Crystal & Space group & Theory & Result \\
\hline
CoFeLa2O6 & C2/m & DFT-PBEsol & volume of the unit cell 441.1 Å³; number of formula units Z 4 \\
Hf2SrBaO6 & Fm-3m & SevenNet-0 (machine-learned potential) & volume of the conventional unit cell 581.0 Å³; number of formula units Z 4 \\
lithium chromium oxide (LiCrO2) & Cmc21 & r²SCAN+U & volume of the conventional unit cell 285.8 Å³; number of atoms in the cell 32 \\
Ag4Zn2Ga & Cmmm & DFT-PBEsol & volume of the conventional unit cell 231.8 Å³; number of atoms in the cell 14 \\
fluorite-type copper dialuminide & Fm-3m & DFT-PBEsol & volume of the unit cell (Z = 4) 189.0 Å³ \\
Cd2AsI & P-6m2 & DFT-PBEsol & conventional cell volume 105.3 Å³; number of formula units Z 1 \\
Heusler GaNbNi2 & Fm-3m & BEEF-vdW & unit cell volume (Z = 4) 217.6 Å³ \\
RbAu & Fm-3m & PET-OMAD-S (machine-learned potential) & unit-cell volume 321.9 Å³; number of formula units Z 4 \\
GaMg2 & Pnma & DFT-PBEsol & conventional cell volume (12 atoms) 235.4 Å³; volume per atom 19.62 Å³ \\
InTa7Mo2N10 & P-6m2 & r²SCAN+rVV10 & unit cell volume 220.8 Å³; number of atoms in the cell 20 \\
TaSbO5 & Cmcm & SevenNet-l3i5 (machine-learned potential) & cell volume V (Z = 4) 395.3 Å³; volume per atom 14.12 Å³ \\
Ga2BaGe2O8 & P21/c & DFT-r2SCAN & unit-cell volume (52 atoms) 820.6 Å³; volume per atom 15.78 Å³ \\
ZnMgSSe & R3m & DFT-PBEsol & unit-cell volume (hexagonal axes) 270.3 Å³; number of atoms in the cell 12; volume per atom 22.52 Å³ \\
KMg3C4O12 & R32 & DFT-r2SCAN & cell volume V (hexagonal axes, Z = 3) 642.0 Å³ \\
w-boron nitride & P63mc & revPBE+D3(BJ) & unit cell volume (Z = 2) 23.27 Å³ \\
SnPbCdS3 & Pm & DFT-r2SCAN & cell volume 294.0 Å³; number of formula units Z 2 \\